When monoclinic YPu2Br6 (C2/m, monoclinic) is calculated with r²SCAN+rVV10, the density of states at the Fermi level with spin-orbit coupling is 0.82 per eV per atom. When CaAg9Bi2 (R-3m) is calculated with r²SCAN, the density of states at the Fermi level with spin-orbit coupling is 0.44 per eV per atom.